Simulation summary

derived from r²SCAN and from the RPA on formation and cohesion (on r²SCAN's orbitals) gives rock-salt titanium carbide a ΔEf(RPA) − ΔEf(DFT) of 0.07 eV per atom.